First-principles data

Calculations on CuAg2TaSSe3 (space group Cm) with DFT-PBEsol yield a formation energy per atom of -0.45 eV/atom. Calculations on VWCr2 (space group P4/mmm) with DFT-r2SCAN yield a V–Cr nearest-neighbor distance of 2.58 angstrom and a W–Cr nearest-neighbor distance of 2.58 angstrom. Calculations on BaLaI₅ (space group P2₁/m, No. 11) with r2SCAN+rVV10 yield a distance to the convex hull of 62 meV atom⁻¹, an E_coh of 3.81 eV/atom, a density of 4.90 g/cc and a formation enthalpy with spin-orbit coupling of -1.833 eV/atom. With DFT-r2SCAN, we obtain for CaPr₂ (space group I4/mmm, No. 139) (remark: 4f levels left out) a theoretical VBM–CBM gap of 0.00 eV. Calculations on RuBiSb (space group P2₁/c, No. 14) with DFT-r2SCAN yield a distance to the convex hull of 42 meV atom⁻¹, an E_coh of 3.81 eV/atom, a density of 10.5 g/cc and a formation enthalpy with spin-orbit coupling of -0.069 eV/atom. Calculations on LaGaGe (space group Cc, No. 9) with DFT-r2SCAN yield an abs. cross section per particle volume (small sphere in water, 400–700 nm) of 14 μm²/μm³ and an abs. cross section per particle volume (small sphere in water, 700–1350 nm) of 5.5 μm²/μm³. Calculations on the Y_La–N_O pair in A-lanthanum oxide with DFT-HSE06 (remark: the host may rearrange around N_O–Y_La(+4); the host may rearrange around N_O–Y_La(+3)) yield a (4+/3+) charge transition level above the VBM of 1.67 eV and a (4+/3+) charge transition level below the CBM of 3.63 eV. Calculations on Pd₉PtAg₂ (space group P4/mmm, No. 123) with DFT-r2SCAN yield a Pt atomic magnetic moment μ(Pt) of 0.41 Bohr magnetons. With DFT-PBEsol, we obtain for ecandrewsite (zinc metatitanate) a theoretical direct band gap of 3.093 eV. When it is measured, the band gap is 3.06 eV. Calculations on a Ti₅Se₄(100) [I4/m] contact to GaSb(110) [F4̄3m] with r2SCAN+rVV10 with HSE06 band edges (remark: this method failed a lab check: a barrier's change between two metals on one substrate) yield an n-SBH of 0.74 eV and a p-SBH of -0.12 eV. With DFT-r2SCAN, we obtain for Co₃Rh₂Pt₂ (space group C2/m, No. 12) a shear modulus μ of 86.0 GPa, a Young's modulus of 229 GPa, a negative ratio of transverse to axial strain of 0.33, a density of 13.9 g/cc, a bulk modulus of 223 GPa and a universal elastic anisotropy (A_U) of 2.5. With OFR2, we obtain for Cd₂HgZnS₄ (space group Pmm2, No. 25) a formation energy per atom of -0.63 eV/atom. With DFT-HSE06, we obtain for LuFePoO6 (space group P-31c) a theoretical minimum direct band gap of 2.81 eV and a theoretical band gap with SOC of 2.74 eV. With r2SCAN+rVV10, we obtain for K₂AgPbBr₅ (space group Cmc2₁, No. 36) a V_zz at the Ag nucleus of 10.1 ×10²¹ V/m², a η_Q(Ag) of 0.44, a V_zz at the Pb nucleus of -5.67 ×10²¹ V/m² and a η_Q(Pb) of 0.79. With DFT-PBEsol, we obtain for Cs₂Cu₂Cl₂IBr (space group Amm2, No. 38) (remark: doubtful) a reciprocal of the direction-averaged inverse hole effective mass of 2.580 m_e. Calculations on LaYO₂Te (space group I4mm, No. 107) with DFT-PBEsol (remark: without LO-TO splitting) yield an ω_max(Γ) of 466 1/cm. Calculations on AgGaSe2O8 (space group C2/m) (-1% biaxial strain in the (001) plane) with DFT-PBEsol (remark: doubtful) yield a static relative permittivity of 10.1. With r2SCAN+rVV10, we obtain for C₇H₁₂N₂O₂ (space group P1̄, No. 2) an elastic tensor component C24 of -2.0 GPa, an elastic tensor component C25 of -1.4 GPa, an elastic tensor component C26 of 0.1 GPa, an elastic tensor component C34 of 3.8 GPa, an elastic tensor component C35 of -8.6 GPa and an elastic tensor component C36 of -3.5 GPa. Calculations on Nb₂CrFe₃ (space group P6₃/mmc, No. 194) (under uniaxial strain of +2.4% in the [0001] direction) with DFT (LDA) yield a net magnetization of 0.24 μ_B/atom. Calculations on RhPt5 (space group C2/m) with DFT-r2SCAN yield a ρλ along the worst axis of 6.08 ×10⁻¹⁶ Ω m² and a transport spin polarization P_t of 3 %. Calculations on Bi₃GaS₆ (space group Cmc2₁, No. 36) with r2SCAN+rVV10 yield an upper limit of the energy barrier to polarisation reversal of 222 meV atom⁻¹, a polar double-well depth (upper bound) of 222 meV atom⁻¹, an upper bound on the theoretical polarization switching field of 203 MV/cm and an energy of the nonpolar reference structure relative to the polar phase of 222 meV atom⁻¹. Calculations on O vacancy in Ba2P2TeO9 (space group P-1) (site 2i at 0.47 0.7 0.81, in the growth that favours it most) with r2SCAN with HSE06 band edges (remark: further charges may be stable) yield an E_form (E_F at midgap) of 2.45 eV. Calculations on Eu₂SbH (space group P4/nmm, No. 129) with DFT-r2SCAN yield an abs(m_spin) on Eu (SOC) of 6.63 Bohr magnetons and a total spin magnetic moment with spin-orbit coupling of 13.96 μB per formula unit. With DFT-r2SCAN, we obtain for LaCo₄Ga₆ (space group P6̄m2, No. 187) a ⟨V_Bader⟩(La) of 21.4 Å^3, a ⟨V_Bader⟩(Co) of 14.0 Å^3 and a ⟨V_Bader⟩(Ga) of 15.1 Å^3.